DFT results

Within r2SCAN meta-GGA, Mo2FePt (P4/mmm) is found to have an energy above hull of 132 meV/atom, a cohesive energy of 5.46 eV/atom, a states at Fermi level of 0.70 per eV per atom, an unenhanced Sommerfeld coefficient of 6.60 mJ/(mol K²), a density of 12.89 g/cm³ and a formation energy with spin-orbit coupling of -0.052 eV/atom. Within r2SCAN meta-GGA, Ba2LuIrO6 (Fm-3m) is found to have an energy above hull of 0.0 meV/atom, a cohesive energy of 5.89 eV/atom, a states at Fermi level of 0.30 per eV per atom, an unenhanced Sommerfeld coefficient of 7.2 mJ/(mol K²), a density of 8.62 g/cm³ and a formation energy with spin-orbit coupling of -2.650 eV/atom. Within r2SCAN meta-GGA, V5MnRu6 (Cmmm) is found to have an energy above hull of 14 meV/atom, a cohesive energy of 5.68 eV/atom, a states at Fermi level of 0.80 per eV per atom, an unenhanced Sommerfeld coefficient of 22.7 mJ/(mol K²) and a density of 9.45 g/cm³. Within r2SCAN meta-GGA, Y3ZrZn4 (P4/mmm) is found to have an energy above hull of 21 meV/atom, a cohesive energy of 3.34 eV/atom, a states at Fermi level of 0.75 per eV per atom, an unenhanced Sommerfeld coefficient of 14.16 mJ/(mol K²) and a density of 5.99 g/cm³. BaIn2GaSn (Imm2) was studied in r2SCAN meta-GGA, where its energy above hull equals 35 meV/atom, its cohesive energy equals 3.04 eV/atom, its states at Fermi level equals 0.26 per eV per atom, its unenhanced Sommerfeld coefficient equals 3.10 mJ/(mol K²), its density equals 6.31 g/cm³ and its formation energy with spin-orbit coupling equals -0.457 eV/atom. Within r2SCAN meta-GGA, Y3As2S (Immm) is found to have an energy above hull of 0.0 meV/atom, a cohesive energy of 5.52 eV/atom, a states at Fermi level of 0.25 per eV per atom, an unenhanced Sommerfeld coefficient of 3.48 mJ/(mol K²) and a density of 5.28 g/cm³. MoPd2Au (R3m) was studied in r2SCAN meta-GGA, where its energy above hull equals 39 meV/atom, its cohesive energy equals 4.36 eV/atom, its states at Fermi level equals 0.79 per eV per atom, its unenhanced Sommerfeld coefficient equals 7.44 mJ/(mol K²), its density equals 13.39 g/cm³ and its formation energy with spin-orbit coupling equals -0.048 eV/atom. Within r2SCAN meta-GGA, MgCu2Ag (Pmmn) is found to have an energy above hull of 87 meV/atom, a cohesive energy of 3.11 eV/atom, a states at Fermi level of 0.27 per eV per atom, an unenhanced Sommerfeld coefficient of 2.52 mJ/(mol K²) and a density of 7.43 g/cm³. Within r2SCAN meta-GGA, MgZr3 (Pmmn) is found to have an energy above hull of 63 meV/atom, a cohesive energy of 4.64 eV/atom, a states at Fermi level of 0.83 per eV per atom, an unenhanced Sommerfeld coefficient of 7.80 mJ/(mol K²) and a density of 5.44 g/cm³. Within r2SCAN meta-GGA, SrInSn (P6_3/mmc) is found to have an energy above hull of 0.0 meV/atom, a cohesive energy of 3.12 eV/atom, a states at Fermi level of 0.12 per eV per atom, an unenhanced Sommerfeld coefficient of 0.81 mJ/(mol K²), a density of 5.63 g/cm³ and a formation energy with spin-orbit coupling of -0.636 eV/atom. Within r2SCAN meta-GGA, TiMnGa4 (P4/mmm) is found to have an energy above hull of 125 meV/atom, a cohesive energy of 3.43 eV/atom, a states at Fermi level of 0.13 per eV per atom, an unenhanced Sommerfeld coefficient of 1.86 mJ/(mol K²) and a density of 6.10 g/cm³. Within r2SCAN meta-GGA, Sc2ZrIr (Pnma) is found to have an energy above hull of 78 meV/atom, a cohesive energy of 5.81 eV/atom, a states at Fermi level of 1.05 per eV per atom, an unenhanced Sommerfeld coefficient of 9.96 mJ/(mol K²), a density of 7.16 g/cm³ and a formation energy with spin-orbit coupling of -0.592 eV/atom. TaNbFe2B2 (Amm2) was studied in r2SCAN meta-GGA, where its energy above hull equals 48 meV/atom, its cohesive energy equals 6.55 eV/atom, its states at Fermi level equals 0.30 per eV per atom, its unenhanced Sommerfeld coefficient equals 4.26 mJ/(mol K²), its density equals 9.80 g/cm³ and its formation energy with spin-orbit coupling equals -0.535 eV/atom. Within r²SCAN+rVV10, CaLa4Y3Te8 (R-3m) is found to have an energy above hull of 20 meV/atom, a cohesive energy of 5.00 eV/atom, a states at Fermi level of 0.57 per eV per atom, an unenhanced Sommerfeld coefficient of 21.6 mJ/(mol K²), a density of 6.20 g/cm³ and a formation energy with spin-orbit coupling of -1.726 eV/atom. Zr3Ir2AuAl3 (P-62m) was studied in r2SCAN meta-GGA, where its energy above hull equals 54 meV/atom, its cohesive energy equals 5.95 eV/atom, its states at Fermi level equals 0.33 per eV per atom, its unenhanced Sommerfeld coefficient equals 7.11 mJ/(mol K²), its density equals 9.74 g/cm³ and its formation energy with spin-orbit coupling equals -0.904 eV/atom. Within r2SCAN meta-GGA, Pd2Pt6Ga (P42/mnm) is found to have an energy above hull of 1 meV/atom, a cohesive energy of 5.25 eV/atom, a states at Fermi level of 0.98 per eV per atom, an unenhanced Sommerfeld coefficient of 20.70 mJ/(mol K²), a density of 17.88 g/cm³ and a formation energy with spin-orbit coupling of -0.221 eV/atom.